Calculations on Y₂Cd₂AlGa in Amm2, no. 38 with PET-OMat-S (machine-learned potential) yield a unit cell volume of 273.8 Å³ and a number of formula units Z of 2.
Calculations on cubic SrHfO3 in Pm-3m with DFT-r2SCAN yield a unit cell volume of 69.85 Å³ and a number of atoms in the cell of 5.
Calculations on RhGeS in P2₁/c, no. 14 with SCAN yield a unit cell volume (12 atoms) of 195.1 Å³.
With DFT-r2SCAN, we obtain for AgHg₂InS₄ in I-42m, no. 121 a unit cell volume of 405.1 Å³ and a number of atoms in the cell of 16.
With AM05, we obtain for NaAlSiSe₄ in I-4, no. 82 a unit cell volume (14 atoms) of 370.9 Å³.
Calculations on GeZr₂TiO₈ in Pmm2, no. 25 with DFT (LDA) yield a unit cell volume of 122.8 Å³ and a number of formula units Z of 1.
Calculations on Pd₇Pb in I4/mmm, no. 139 with DFT-HSE06 yield a unit cell volume of 252.8 Å³ and a number of formula units Z of 2.
With r2SCAN+rVV10, we obtain for LiCoGa2 in Fm-3m a unit cell volume of 194.6 Å³ and a number of formula units Z of 4.
Calculations on Na₆CTe in Pmmm, no. 47 with PET-OMAD-S (machine-learned potential) yield a unit cell volume of 253.2 Å³, a number of formula units Z of 1 and a volume per atom of 31.66 Å³.
With revTPSS, we obtain for Pb₃STe₂ in P-3m1, no. 164 a unit cell volume of 187.6 Å³ and a number of atoms in the cell of 6.
Calculations on PdRh₂ in I4/mmm, no. 139 with DFT-r2SCAN yield a unit cell volume of 84.81 Å³, a number of atoms in the cell of 6 and a volume per atom of 14.14 Å³.
Calculations on GaSb₂PAs₂ in I-4m2, no. 119 with DFT-PBE yield a unit cell volume of 342.0 Å³, a number of formula units Z of 2 and a volume per atom of 28.50 Å³.
Calculations on Pb₂HfTiO₆ in Imm2, no. 44 with DFT-PBE yield a unit cell volume (20 atoms) of 275.5 Å³.
Calculations on TlScO2 in Ima2 with DFT-HSE06 yield a unit cell volume of 293.0 Å³ and a number of formula units Z of 4.
Calculations on KLi₂F₃ in I4/mmm, no. 139 with DFT-r2SCAN yield a unit cell volume (12 atoms) of 136.2 Å³ and a volume per atom of 11.35 Å³.
Calculations on Hf₄TeSe₆S in P3m1, no. 156 with rev-vdW-DF2 yield a unit cell volume of 310.1 Å³ and a number of atoms in the cell of 12.
With HSE06+D3, we obtain for C₂₀H₂O₁₀N₂₀Se₁₈ in P-1, no. 2 a unit cell volume (70 atoms) of 1129 Å³.
With DFT-PBEsol, we obtain for PbGeSi6 in Amm2 a unit cell volume of 357.0 Å³ and a number of formula units Z of 2.
Calculations on Ru₂Si in P6₃/mmc, no. 194 with DFT-PBEsol yield a unit cell volume of 78.11 Å³, a number of formula units Z of 2 and a volume per atom of 13.02 Å³.
Calculations on Cd₃In in Immm, no. 71 with PET-OMAD-S (machine-learned potential) yield a unit cell volume of 180.7 Å³ and a number of formula units Z of 2.
Calculations on LiV₄TlC₄₂S₈ in P3, no. 143 with DFT-PBEsol yield a unit cell volume (56 atoms) of 714.0 Å³.
Calculations on 2H-aluminum phosphide with WC yield a unit cell volume of 81.99 Å³, a number of atoms in the cell of 4 and a volume per atom of 20.50 Å³.
Calculations on LaCuZnP₂ in P3m1, no. 156 with DFT-r2SCAN yield a unit cell volume of 96.70 Å³ and a number of formula units Z of 1.
With DFT-r2SCAN, we obtain for Ga₃AlN₂P₂ in Cmm2, no. 35 a unit cell volume (16 atoms) of 244.6 Å³.
Calculations on Ta₇Co in Pm-3, no. 200 with MACE-MPA-0 (machine-learned potential) yield a unit cell volume (8 atoms) of 138.5 Å³ and a volume per atom of 17.31 Å³.
With DFT-PBEsol, we obtain for CsTlZn₂Sb₂ in P-3m1, no. 164 a unit cell volume of 187.9 Å³, a number of formula units Z of 1 and a volume per atom of 31.31 Å³.
With vdW-DF-C09, we obtain for Ba4ZnCd in Cmmm (remark: doubtful: it relaxed to a cell whose proportions differ from the given one's by over 8%) a unit cell volume of 450.5 Å³, a number of atoms in the cell of 12 and a volume per atom of 37.54 Å³.
Calculations on CeAuSbBi in Pmm2, no. 25 with DFT-PBEsol yield a unit cell volume (Z = 2) of 198.2 Å³.
With OFR2, we obtain for ZrNbMo4 in P-3m1 a unit cell volume of 99.35 Å³ and a number of atoms in the cell of 6.
Calculations on InPb₂ in I4/mmm, no. 139 with DFT-PBEsol yield a unit cell volume (Z = 2) of 172.4 Å³ and a volume per atom of 28.73 Å³.
With DFT-r2SCAN, we obtain for NaTi₂W₇Si₁₈N₃₆ in P-6m2, no. 187 a unit cell volume (64 atoms) of 741.8 Å³.
With PET-OMAD-S (machine-learned potential), we obtain for GeSi₃ in P-4m2, no. 115 a unit cell volume (4 atoms) of 82.39 Å³.